Simulation summary

hexagonal tripotassium antimonide was studied in DFT (PBE), where its unit cell volume (Z = 2) equals 353.4 Å³.
Within DFT (r2SCAN), SrPdGa4 (Cmcm) is found to have a unit cell volume (Z = 4) of 470.2 Å³.
Pb4Sn4S4Te3Se (R3m) was studied in DFT (PBEsol), where its unit cell volume (hexagonal axes) equals 1325 Å³ and its number of atoms in the cell equals 48.
SeS2 (selenium disulphide) (P1) was studied in r²SCAN+rVV10, where its unit cell volume (Z = 2) equals 163.8 Å³.
Within rev-vdW-DF2, Ga8Te5SeS2 (Pm) is found to have a unit cell volume of 446.9 Å³ and a number of formula units Z of 1.
Within DFT (r2SCAN), Zn2GeN2 (P2_1) is found to have a unit cell volume of 976.0 Å³ and a number of formula units Z of 16.
Y2Zr3CN4 (R3m) was studied in DFT (r2SCAN), where its unit cell volume (hexagonal axes) equals 395.7 Å³ and its number of formula units Z equals 3.
Within r²SCAN+rVV10, CaAl4Te7 (Pmn2_1) is found to have a unit cell volume of 825.6 Å³ and a number of formula units Z of 2.
CrV3P4 (Pm) was studied in HSEsol, where its unit cell volume equals 98.54 Å³, its number of formula units Z equals 1 and its volume per atom equals 12.32 Å³.
Within PET-OMat-S (machine-learned potential), Zr2CrTiMn2 (Cmcm) is found to have a unit cell volume of 373.2 Å³ and a number of atoms in the cell of 24.
Ti5Zn2 (C2/m) was studied in DFT (PBEsol), where its unit cell volume (Z = 2) equals 217.4 Å³.
NbAg (P4/mmm) was studied in DFT (r2SCAN), where its unit cell volume (2 atoms) equals 34.57 Å³.
HfVS4 (Pc) was studied in DFT (PBEsol), where its unit cell volume equals 208.4 Å³ and its number of atoms in the cell equals 12.
CoAgSn2 (Pmn21) was studied in DFT (PBE), where its unit cell volume (8 atoms) equals 160.0 Å³.
ZnAl2ZrN4 (Pm) was studied in DFT (PBEsol), where its unit cell volume equals 95.55 Å³ and its number of atoms in the cell equals 8.
Within DFT (r2SCAN), rocksalt magnesium selenide is found to have a unit cell volume of 163.9 Å³, a number of formula units Z of 4 and a volume per atom of 20.49 Å³.
Within DFT (PBEsol), K2PbSe2O8 (R-3m) is found to have a unit cell volume (hexagonal axes, 39 atoms) of 593.2 Å³.
Within DFT (PBE), PdTe2 (P-3m1) is found to have a unit cell volume (Z = 1) of 75.68 Å³.
Within r²SCAN+D3(BJ), AlGaTe2 (Cm) is found to have a unit cell volume (24 atoms) of 740.8 Å³ and a volume per atom of 30.87 Å³.
beta-chromic phosphate was studied in DFT (LDA) (remark: not the ground state), where its unit cell volume equals 237.8 Å³ and its number of atoms in the cell equals 24.
Within DFT (r2SCAN), YAgCuZn (F-43m) is found to have a unit cell volume (16 atoms) of 289.8 Å³.
Li2BeGeO4 (Pc) was studied in DFT (r2SCAN), where its unit cell volume equals 149.1 Å³ and its number of formula units Z equals 2.
Within DFT (PBE), cubic perovskite BZO is found to have a unit cell volume of 75.38 Å³, a number of atoms in the cell of 5 and a volume per atom of 15.08 Å³.
CuPtAl2 (Cmmm) was studied in HSEsol, where its unit cell volume (8 atoms) equals 108.3 Å³ and its volume per atom equals 13.54 Å³.